DFT results

Q: What does r²SCAN+D3(BJ)-ATM give for HfZr2TiO8 (P-42m)?
A: The calculated bandgap energy is 3.90 eV.

Q: What does r2SCAN meta-GGA give for Hf5Nb4C6 (C2/m)?
A: The formation energy is -0.82 eV/atom.